Computed values

Calculations on the Ho(Mo) defect in 2H-MoSSe with r2SCAN+rVV10 with HSE06 band edges (remark: further charges may be stable) yield a number of unpaired non-4f electrons (q = 0) of 1 and a number of unpaired non-4f electrons (q = -1) of 0.00.